First-principles data

When a substitutional Pb impurity at the Hf site (site 2 of 2) in tetragonal ordered Hf₀.₆Ti₀.₄N (space group I4/mmm, No. 139) (substituted fraction x = 1/15) is calculated with DFT-HSE06 (remark: doubtful: it includes the strain energy of another functional's geometry), the ΔE_sub is 8.17 eV. When a substitutional Sb impurity at the Sn site (next to 6 S) in trigonal ordered SnS₁.₅Se₀.₅ (space group P3m1, No. 156) (substituted fraction x = 1/8) is calculated with PET-OMat-S+D3(BJ) (machine-learned potential), the ΔE_sub is 1.00 eV. We ran r²SCAN+rVV10 on a substitutional Al impurity at the Ni site in spinel nickel germanate (substituted fraction x = 1/8) (remark: doubtful: it includes the strain energy of another functional's geometry) and found that its ΔE_sub is -2.93 eV. We ran DFT-PBEsol on a substitutional vanadium impurity at the Ge site in monoclinic CaMnGe₂O₇ (space group C2, No. 5) (substituted fraction x = 1/6) and found that its ΔE_sub is -2.82 eV. When a substitutional N impurity at the S site (site 6 of 6) in trigonal NbSnS₃Se (space group P3m1, No. 156) (substituted fraction x = 1/18) is calculated with r²SCAN-L (remark: doubtful: it includes the strain energy of another functional's geometry), the ΔE_sub is 0.84 eV. When a substitutional In impurity at the Ga site in tetragonal Ca₅GaGe₂ (space group I4/mcm, No. 140) (substituted fraction x = 1/4) is calculated with r²SCAN+SOC (remark: doubtful: it includes the strain energy of another functional's geometry), the ΔE_sub is -0.34 eV. When a substitutional N impurity at the S site (site 1 of 3) in trigonal NbW₃S₃Se₅ (space group P3m1, No. 156) (substituted fraction x = 1/9) is calculated with HSE06+D3(BJ), the ΔE_sub is 2.46 eV. When Ge substituting for Sb in NaBeSb (space group P63/mmc) (1 in 8) is calculated with DFT-r2SCAN (remark: doubtful), the ΔE_sub is 1.38 eV. When a substitutional Si impurity at the Bi site in hexagonal Au₂SnBi (space group P6̄m2, No. 187) (substituted fraction x = 1/8) is calculated with DFT-r2SCAN, the ΔE_sub is 0.44 eV. We ran r²SCAN-L on a substitutional Zn impurity at the Pd site in hexagonal LaPdP (space group P6₃/mmc, No. 194) (substituted fraction x = 1/8) (remark: doubtful: it includes the strain energy of another functional's geometry) and found that its ΔE_sub is 1.49 eV. When a substitutional In impurity at the Ge site in rhombohedral GeSi₁₁ (space group R3, No. 146) (substituted fraction x = 1/4) is calculated with DFT-r2SCAN (remark: doubtful), the ΔE_sub is 1.20 eV. We ran DFT (LDA) on a substitutional Cl impurity at the O site (site 8 of 9) in monoclinic aluminum oxide (Al₂O₃) (space group Pm, No. 6) (substituted fraction x = 1/18) (remark: doubtful: it includes the strain energy of another functional's geometry) and found that its ΔE_sub is 5.44 eV. When Mn substituting for Si (site 2 of 2) in 4H-SiC (space group P63mc) (1 in 16) is calculated with LAK (remark: doubtful: it includes the strain energy of another functional's geometry), the ΔE_sub is 2.95 eV. When a substitutional Ni impurity at the Cu site (site 2 of 2) in triclinic CuBiO₂ (space group P1̄, No. 2) (substituted fraction x = 1/6) is calculated with AM05 (remark: doubtful: it includes the strain energy of another functional's geometry), the ΔE_sub is 0.82 eV. We ran DFT-HSE06 on a substitutional Pd impurity at the Rh site in cubic ZrRh₃B (space group Pm3̄m, No. 221) (substituted fraction x = 1/24) (remark: doubtful: it includes the strain energy of another functional's geometry) and found that its ΔE_sub is 1.00 eV. When a substitutional Cd impurity at the Ag site in tetragonal silver aluminum telluride (AgAlTe₂) (space group I4̄2d, No. 122) (substituted fraction x = 1/8) is calculated with DFT-PBEsol, the ΔE_sub is 0.81 eV. When a substitutional Ga impurity at the Zn site (site 3 of 3) in monoclinic ordered Mg₀.₂₅Zn₀.₇₅O (space group Cc, No. 9) (substituted fraction x = 1/12) is calculated with DFT-r2SCAN, the ΔE_sub is 0.18 eV. We ran DFT-PBEsol on a substitutional Te impurity at the Bi site in trigonal CsNa₂Bi (space group P3̄m1, No. 164) (substituted fraction x = 1/8) and found that its ΔE_sub is -1.02 eV. When a substitutional Sn impurity at the Al site in hexagonal Ti₆RuAlC₄ (space group P6̄m2, No. 187) (substituted fraction x = 1/4) is calculated with r²SCAN+D3(BJ)-ATM, the ΔE_sub is -0.44 eV. We ran DFT-PBEsol on a Zn substitutional in fcc iron (substituted fraction x = 1/27) (remark: doubtful) and found that its ΔE_sub is 0.14 eV. When a substitutional In impurity at the Zn site (site 5 of 7) in trigonal ordered Cd₀.₁₂₅Zn₀.₈₇₅Te (space group P3m1, No. 156) (substituted fraction x = 1/21) is calculated with DFT (LDA) (remark: doubtful: it includes the strain energy of another functional's geometry), the ΔE_sub is 1.19 eV. We ran rVV10 on a substitutional Br impurity at the Se site in trigonal Zr₃S₄Se₂ (space group P3̄m1, No. 164) (substituted fraction x = 1/14) and found that its ΔE_sub is -0.58 eV. We ran DFT-PBEsol on a substitutional Au impurity at the Pt site (site 3 of 3) in monoclinic PuPt₅ (space group Cm, No. 8) (substituted fraction x = 1/30) and found that its ΔE_sub is 0.38 eV. When a substitutional Pt impurity at the Pd site (11-fold site) in tetragonal Pd₅AuAs (space group P4/mmm, No. 123) (substituted fraction x = 1/20) is calculated with r²SCAN+SOC (remark: doubtful: it includes the strain energy of another functional's geometry), the ΔE_sub is 0.26 eV.